| crystal | space group | functional | remark | result |
|---|---|---|---|---|
| In2CaGeO6 | R-3 | DFT-r2SCAN | - | unit cell volume (hexagonal axes, 30 atoms) 399.2 Å³; volume per atom 13.31 Å³ |
| Ga2Te3 | I41md | DFT-PBEsol | - | unit cell volume 688.3 Å³; number of atoms in the cell 20; volume per atom 34.42 Å³ |
| Ni5Pt4 | I4/mmm | EAM (force field) | - | unit cell volume (Z = 2) 222.1 Å³ |
| ordered Sr0.25Ca0.75ZrO3 | P-42m | rigid-ion Morse (force field) | - | unit cell volume 270.6 Å³; number of atoms in the cell 20 |
| Be5CdS5Se | P3m1 | DFT-r2SCAN | - | unit cell volume (12 atoms) 197.6 Å³ |
| Pb12AuAgBa2 | I4/mmm | PET-OMAD-S (machine-learned potential) | - | unit cell volume (Z = 2) 1040 Å³; volume per atom 32.50 Å³ |
| Cu2Ag2Pt3 | C2/m | MACE-MPA-0 (machine-learned potential) | - | unit cell volume 214.6 Å³; number of atoms in the cell 14; volume per atom 15.33 Å³ |
| MgGa6Al5 | C2/m | DFT-r2SCAN | - | unit cell volume 406.3 Å³; number of formula units Z 2 |
| Ti6Al2N | I4/mmm | DFT-r2SCAN | - | unit cell volume 271.6 Å³; number of atoms in the cell 18 |
| Ni3CoTa2 | R-3m | DFT-PBEsol | - | unit cell volume (hexagonal axes, Z = 3) 223.2 Å³; volume per atom 12.40 Å³ |
| ThCr2Si2-type Fe2BaAs2 | - | DFT-PBE | doubtful | unit cell volume 199.4 Å³; number of atoms in the cell 10 |
| BaHg2 | Imma | BEEF-vdW | doubtful | unit cell volume 415.9 Å³; number of formula units Z 4 |
| Co6CaAs4 | P-6m2 | DFT-PBE | - | unit cell volume (Z = 1) 147.2 Å³ |
| paratellurite (TeO2) | - | DFT-PBEsol | - | unit cell volume (Z = 4) 173.0 Å³; volume per atom 14.42 Å³ |
| Pb3SeTe2 | P-3m1 | AM05 | - | unit cell volume 195.0 Å³; number of atoms in the cell 6 |
| CoK2O3 | Cmcm | r2SCAN+U | - | unit cell volume (Z = 4) 431.0 Å³ |
| zincblende GaN | - | DFT-r2SCAN | - | unit cell volume 90.99 Å³; number of atoms in the cell 8; volume per atom 11.37 Å³ |
| NiIr5 | P4/mmm | SevenNet-0 (machine-learned potential) | - | unit cell volume 83.67 Å³; number of atoms in the cell 6; volume per atom 13.95 Å³ |
| BeZnO2 | I-42d | DFT-HSE06 | - | unit cell volume (Z = 4) 143.8 Å³; volume per atom 8.990 Å³ |
| ordered Mg0.25Cd0.25Zn0.5S | P3m1 | DFT-PBE | - | unit cell volume (8 atoms) 178.1 Å³; volume per atom 22.27 Å³ |
| Zn2ZrNb | Cmm2 | SevenNet-0 (machine-learned potential) | - | unit cell volume (Z = 2) 141.2 Å³ |
| Mn6ZnGeC2 | P4/mmm | SevenNet-l3i5 (machine-learned potential) | - | unit cell volume (10 atoms) 112.3 Å³; volume per atom 11.23 Å³ |
| V2PbO7 | R-3 | r2SCAN+U | - | unit cell volume (hexagonal axes) 529.8 Å³; number of atoms in the cell 30 |
| CoMnGe2 | P21 | DFT-r2SCAN | - | unit cell volume 104.2 Å³; number of atoms in the cell 8 |
| CeRu3Si2 | P6/mmm | DFT-r2SCAN | - | unit cell volume 97.62 Å³; number of formula units Z 1 |
| TmPO4 | I41/amd | HSEsol | - | unit cell volume (24 atoms) 269.8 Å³; volume per atom 11.24 Å³ |
| VMn | Pm-3m | DFT-PBEsol | - | unit cell volume 22.83 Å³; number of formula units Z 1 |
| Ag2ScSr | P4/mmm | MS-B86bl | - | unit cell volume 99.04 Å³; number of atoms in the cell 4 |
| Zn2Ti6C | P4/mmm | DFT-PBEsol | - | unit cell volume 132.7 Å³; number of formula units Z 1 |
| InPbGe4N7 | P31c | DFT-r2SCAN | - | unit cell volume 334.4 Å³; number of atoms in the cell 26 |
| Hf2CN | R-3m | DFT-r2SCAN | - | unit cell volume (hexagonal axes) 143.7 Å³; number of atoms in the cell 12; volume per atom 11.98 Å³ |
| ordered GeMgSe0.5STe0.5 | Cm | DFT-r2SCAN | - | unit cell volume 353.8 Å³; number of atoms in the cell 16 |